{"formula": "tetragonal Ca5Au3", "sg": "I4/mcm", "xc": "r2SCAN", "computed band gap [eV]": 0.00}
{"formula": "h-BN", "sg": "P63/mmc", "case": "interstitial C", "xc": "HSE06", "transition level above valence band (0/-1) [eV]": 2.30, "transition level below conduction band (0/-1) [eV]": 3.22, "transition level above valence band (-1/-2) [eV]": 3.95, "transition level below conduction band (-1/-2) [eV]": 1.57}
{"formula": "trigonal CuIr2O6", "sg": "P321", "xc": "HSE06", "sizes of the largest moments within atomic spheres (Cu) [μB]": 1.00, "sizes of the largest moments within atomic spheres (Ir) [μB]": 0.63, "sizes of the largest moments within atomic spheres (O) [μB]": 0.35}
{"formula": "monoclinic Tl(H2)(SeH)", "sg": "P2_1/c", "xc": "r2SCAN+rVV10 shifted to the HSE06 gap", "refractive index at 589 nm (along b)": 2.46, "refractive index at 589 nm (at 7° from a)": 2.47, "refractive index at 589 nm (nearly perpendicular to the ab plane)": 2.59}
{"formula": "monoclinic zirconium pentatelluride", "sg": "Cm", "case": "mobile electrons", "xc": "HSE06 + SOC", "Seebeck coefficient at 900 K (doping 1e+18 per cm³) [μV/K]": 11, "Seebeck coefficient at 900 K (doping 1e+19 per cm³) [μV/K]": -129, "Seebeck coefficient at 900 K (doping 1e+20 per cm³) [μV/K]": -242, "Seebeck coefficient at 900 K (doping 1e+21 per cm³) [μV/K]": -104}
{"formula": "hexagonal Hf3Zr7Ga3Sb3", "sg": "P-62m", "xc": "r2SCAN", "states at the Fermi level per eV per atom of its element (Hf 5d)": 0.63, "states at the Fermi level per eV per atom of its element (Zr 4d)": 0.67, "states at the Fermi level per eV per atom of its element (Ga 4s)": 0.006, "states at the Fermi level per eV per atom of its element (Ga 4p)": 0.10, "states at the Fermi level per eV per atom of its element (Sb 5s)": 0.005, "states at the Fermi level per eV per atom of its element (Sb 5p)": 0.064}
{"formula": "monoclinic Ag3ReBr2Cl6", "sg": "C2/m", "xc": "r2SCAN+rVV10", "field gradient Vzz (Re) [×10²¹ V/m²]": -2.02, "field gradient's asymmetry (Re)": 0.98, "quadrupole coupling size (Re) [MHz]": 94.8, "highest NQR line (Re) [MHz]": 25.2, "field gradient Vzz (Br) [×10²¹ V/m²]": -24.5, "field gradient's asymmetry (Br)": 0.67}
{"formula": "ZrNb3(PO4)6", "sg": "R3", "xc": "PBEsol+U", "remark": "has imaginary modes", "electronic permittivity": 3.46, "refractive index": 1.86, "birefringence": 0.027, "reflectance below the gap": 0.090, "electronic polarisability [Å³ per formula unit]": 53.8, "highest polar longitudinal frequency [cm-1]": 1235}
{"formula": "monoclinic InGa2N3", "sg": "Cc", "xc": "r2SCAN", "Miller ratio [pm/V]": 0.019}
{"formula": "monoclinic Ca2FeN2", "sg": "C2/m", "case": "(2 0 -1) slab, Ca-terminated, with CaN2 beneath", "xc": "r2SCAN", "moment within spheres of topmost atoms (Fe) [μB]": 2.66}
{"formula": "rhombohedral La2AuTe", "sg": "R-3m", "xc": "r2SCAN+rVV10", "mean Bader charge (La) [e]": 1.57, "mean Bader charge (Au) [e]": -1.80, "mean Bader charge (Te) [e]": -1.35}
{"formula": "rhombohedral CsZn2UCl8", "sg": "R-3", "xc": "r2SCAN+U", "sizes of spin moments (with spin-orbit coupling, U) [μB]": 2.62, "net spin moment (with spin-orbit coupling) [μB per formula unit]": 2.90}